DFT results

PBEsol run on NiPtAsI [P3m1] finished: conventional cell volume = 75.59 Å³, number of atoms in the cell = 4
HSE06+D3(BJ) run on C₄₂H₂₄N₁₆Te₂ [P1̄] (remark: doubtful: the cell isn't fully relaxed) finished: cell volume V (Z = 1) = 1009 Å³
r2SCAN run on Ba₃Sc(BO₃)₃ [R3̄] finished: volume of the conventional unit cell (hexagonal axes, Z = 6) = 1317 Å³
rev-vdW-DF2 run on Pt₃NiTe₈ [R3̄m] finished: unit cell volume (hexagonal axes, Z = 3) = 937.8 Å³
r2SCAN run on ScCuIn2 [Cmcm] finished: unit cell volume (16 atoms) = 315.5 Å³, volume per atom = 19.72 Å³
PBE run on AgCu₂Sn [Pmm2] finished: volume of the conventional unit cell (8 atoms) = 133.8 Å³
r²SCAN+SOC run on Ba₄CaZn [P4/mmm] finished: unit cell volume = 304.8 Å³, number of formula units Z = 1
MACE-MPA-0 (machine-learned potential) run on Ru₂Ir₃Ag [P4/mmm] finished: unit cell volume = 88.56 Å³, number of formula units Z = 1
SevenNet-0 (machine-learned potential) run on CoNiCu [P3m1] finished: unit cell volume (3 atoms) = 33.84 Å³, volume per atom = 11.28 Å³
r2SCAN run on Hf₆ZrTiPd₄ [I4mm] finished: volume of the unit cell = 455.1 Å³, number of formula units Z = 2
r²SCAN+rVV10 run on La6Ti3O2 [I4/mmm] finished: volume of the unit cell (22 atoms) = 571.5 Å³, volume per atom = 25.98 Å³
GFN1-xTB (tight binding) run on InGaAl₂P₄ [Amm2] finished: conventional cell volume = 364.0 Å³, number of atoms in the cell = 16
HSE12 run on A15 Ta₃Au finished: unit cell volume = 141.7 Å³, number of formula units Z = 2, volume per atom = 17.72 Å³
SG4 run on Hf₂Nb₇ [C2/m] finished: volume of the unit cell = 329.3 Å³, number of atoms in the cell = 18
PET-OMat-S (machine-learned potential) run on γ-Cu₃Sn finished: cell volume V = 232.7 Å³, number of formula units Z = 4, volume per atom = 14.54 Å³
r2SCAN run on Sn₈Ge₁₅VO₄₈ [P1] finished: unit cell volume (72 atoms) = 960.5 Å³